{"formula": "La₂PdSn₄", "sg": "#38", "xc": "r2SCAN meta-GGA", "wavelength of the reflectance dip [nm]": 460, "dip reflectivity R_dip [%]": 45}
{"formula": "Sc2RhAg", "sg": "Fm-3m", "xc": "r2SCAN meta-GGA", "wavelength of the reflectance dip [nm]": 490, "dip reflectivity R_dip [%]": 29}
{"formula": "HfNb₂Zn", "sg": "#123", "xc": "r2SCAN meta-GGA", "wavelength of the reflectance dip [nm]": 520, "dip reflectivity R_dip [%]": 55}
{"formula": "Sc₆HfIn", "sg": "#123", "xc": "r2SCAN meta-GGA", "wavelength of the reflectance dip [nm]": 440, "dip reflectivity R_dip [%]": 46}
{"formula": "Ba₂AmOsO₆", "sg": "#225", "xc": "r2SCAN meta-GGA", "wavelength of the reflectance dip [nm]": 610, "dip reflectivity R_dip [%]": 8}
{"formula": "Ru₄Al₃P", "sg": "#47", "xc": "r2SCAN meta-GGA", "wavelength of the reflectance dip [nm]": 720, "dip reflectivity R_dip [%]": 27}
{"formula": "MnFe₄", "sg": "#87", "xc": "r2SCAN meta-GGA", "wavelength of the reflectance dip [nm]": 440, "dip reflectivity R_dip [%]": 46}
{"formula": "Ba3SnBr2", "sg": "Immm", "xc": "r2SCAN+rVV10", "wavelength of the reflectance dip [nm]": 610, "dip reflectivity R_dip [%]": 24}
{"formula": "CaAuSn₂", "sg": "#63", "xc": "r2SCAN meta-GGA", "wavelength of the reflectance dip [nm]": 690, "dip reflectivity R_dip [%]": 53}
{"formula": "Sr₄Pd₂Pt", "sg": "#166", "xc": "r2SCAN meta-GGA", "wavelength of the reflectance dip [nm]": 720, "dip reflectivity R_dip [%]": 44}
{"formula": "CoIr", "sg": "I41/amd", "xc": "r2SCAN meta-GGA", "wavelength of the reflectance dip [nm]": 610, "dip reflectivity R_dip [%]": 63}
{"formula": "Ti2WZn", "sg": "Fm-3m", "xc": "r2SCAN meta-GGA", "wavelength of the reflectance dip [nm]": 460, "dip reflectivity R_dip [%]": 52}
{"formula": "Sr₃Au₄Al₄", "sg": "#71", "xc": "r2SCAN meta-GGA", "wavelength of the reflectance dip [nm]": 430, "dip reflectivity R_dip [%]": 44}
{"formula": "Ca₂PdSi₃", "sg": "#191", "xc": "r2SCAN meta-GGA", "wavelength of the reflectance dip [nm]": 700, "dip reflectivity R_dip [%]": 33}
{"formula": "Sc₄Ni₃Zn", "sg": "#123", "xc": "r2SCAN meta-GGA", "wavelength of the reflectance dip [nm]": 600, "dip reflectivity R_dip [%]": 33}
{"formula": "IrZn5", "sg": "Cmmm", "xc": "r2SCAN meta-GGA", "wavelength of the reflectance dip [nm]": 410, "dip reflectivity R_dip [%]": 48}
{"formula": "DyCu₄Al₈", "sg": "#139", "xc": "r2SCAN meta-GGA", "wavelength of the reflectance dip [nm]": 650, "dip reflectivity R_dip [%]": 63}
{"formula": "Sr₂PtIn₆", "sg": "#164", "xc": "r2SCAN meta-GGA", "wavelength of the reflectance dip [nm]": 420, "dip reflectivity R_dip [%]": 51}
{"formula": "Mn₃ZnC", "sg": "#221", "xc": "r2SCAN meta-GGA", "wavelength of the reflectance dip [nm]": 600, "dip reflectivity R_dip [%]": 45}
{"formula": "Sc₈CSe₃S₄", "sg": "#166", "xc": "r2SCAN meta-GGA", "wavelength of the reflectance dip [nm]": 540, "dip reflectivity R_dip [%]": 20}
{"formula": "CrCoRu₂", "sg": "#123", "xc": "r2SCAN meta-GGA", "wavelength of the reflectance dip [nm]": 480, "dip reflectivity R_dip [%]": 64}
{"formula": "ordered Sr₀.₅Ca₀.₅RhSi", "sg": "#99", "xc": "r2SCAN meta-GGA", "wavelength of the reflectance dip [nm]": 430, "dip reflectivity R_dip [%]": 31}
{"formula": "Mg₆Ag₁₀Zn", "sg": "#162", "xc": "r2SCAN meta-GGA", "wavelength of the reflectance dip [nm]": 520, "dip reflectivity R_dip [%]": 73}
{"formula": "graphite (C)", "sg": "#194", "xc": "r2SCAN+rVV10", "wavelength of the reflectance dip [nm]": 460, "dip reflectivity R_dip [%]": 24}
{"formula": "Mg₄AuBi", "sg": "#123", "xc": "r2SCAN meta-GGA", "wavelength of the reflectance dip [nm]": 630, "dip reflectivity R_dip [%]": 37}
{"formula": "YMo₂Ge₂C", "sg": "#123", "xc": "r2SCAN meta-GGA", "wavelength of the reflectance dip [nm]": 480, "dip reflectivity R_dip [%]": 44}
{"formula": "YAgAs₂", "sg": "#139", "xc": "r2SCAN meta-GGA", "wavelength of the reflectance dip [nm]": 480, "dip reflectivity R_dip [%]": 41}
{"formula": "LaZn₃Ge₂", "sg": "#12", "xc": "r2SCAN meta-GGA", "wavelength of the reflectance dip [nm]": 530, "dip reflectivity R_dip [%]": 55}
{"formula": "Ta₂VRu", "sg": "#123", "xc": "r2SCAN meta-GGA", "wavelength of the reflectance dip [nm]": 520, "dip reflectivity R_dip [%]": 51}
{"formula": "YPt2B2C", "sg": "I4/mmm", "xc": "r2SCAN meta-GGA", "wavelength of the reflectance dip [nm]": 580, "dip reflectivity R_dip [%]": 37}
{"formula": "La₃Rh₂PtIn₃", "sg": "#189", "xc": "r2SCAN meta-GGA", "wavelength of the reflectance dip [nm]": 690, "dip reflectivity R_dip [%]": 49}
{"formula": "HoRhIn", "sg": "#189", "xc": "r2SCAN meta-GGA", "wavelength of the reflectance dip [nm]": 570, "dip reflectivity R_dip [%]": 45}